Calculated properties

PET-MAD-S 1.6 (machine-learned potential) predicts that HfZr5N6 (P-6m2) has a cell volume V (Z = 1) of 143.3 Å³. PBEsol predicts that CaBeSe$_{2}$ (I-42d, tetragonal) has a unit cell volume (Z = 4) of 341.6 Å³. r2SCAN+rVV10 predicts that ZnGaCl$_{4}$ (P-1, triclinic) has a unit cell volume of 308.3 Å³ and a number of formula units Z of 2. r2SCAN gives LaPdAl2 (Cmcm) a conventional cell volume (Z = 4) of 343.8 Å³ and a volume per atom of 21.49 Å³. r2SCAN predicts that Ti$_{2}$MnCo$_{3}$ (R-3m, rhombohedral) has a conventional cell volume (hexagonal axes, 18 atoms) of 232.2 Å³. r2SCAN gives HfCuSiAs (P4/nmm, tetragonal) a unit-cell volume of 126.9 Å³, a number of atoms in the cell of 8 and a volume per atom of 15.86 Å³. LDA predicts that Ag$_{5}$Cu$_{2}$In$_{5}$ (P3m1, trigonal) has a volume of the conventional unit cell (12 atoms) of 219.6 Å³ and a volume per atom of 18.30 Å³. PET-OMAD-S (machine-learned potential) gives AlGa$_{3}$P$_{2}$Sb$_{2}$ (Pm, monoclinic) a cell volume V of 191.7 Å³, a number of atoms in the cell of 8 and a volume per atom of 23.96 Å³. PBEsol predicts that Ti$_{2}$CAs (R-3m, rhombohedral) has a conventional cell volume (hexagonal axes) of 157.1 Å³ and a number of atoms in the cell of 12. GAM gives Cu$_{2}$InAlSeS$_{3}$ (P1, triclinic) a cell volume (8 atoms) of 175.8 Å³. PET-OMat-S+D3(BJ) (machine-learned potential) gives ordered WS$_{0.5}$Se$_{1.5}$ (C2/m, monoclinic) a unit cell volume (24 atoms) of 466.4 Å³. SevenNet-l3i5 (machine-learned potential) predicts that MnSnSb2O8 (Cmmm) (remark: not the ground state) has a unit cell volume (24 atoms) of 298.4 Å³.